Computed values

* NaMn2H2Si3BO11 in P-1, (001) surface, ending in H (out of NaH) over O, B, O, HO, O, O, Na (out of NaH), Si, Si and O: r²SCAN+U unoccupied surface-state position below the conduction band edge 0.14 eV, mean tensile surface stress (τ11 + τ22)/2 0.7 N/m
* Ba₂SrTeO₆ in C2/m, (001)-oriented surface, terminated by a half-occupied layer of Sr, with O beneath: DFT (r2SCAN) unoccupied surface-state position below the conduction band edge 1.72 eV, mean tensile surface stress (τ11 + τ22)/2 1.0 N/m
* CuRhSiS₄ in Imma, (011)-oriented surface, terminated by a half-occupied layer of Rh, with Cu beneath: DFT (r2SCAN) unoccupied surface-state position below the conduction band edge 0.84 eV, mean tensile surface stress (τ11 + τ22)/2 -0.3 N/m
* CuFeO(PO4) in Pnma, (001) surface, ending in 2 O over Fe: r²SCAN+U unoccupied surface-state position below the conduction band edge 0.46 eV, mean tensile surface stress (τ11 + τ22)/2 2.5 N/m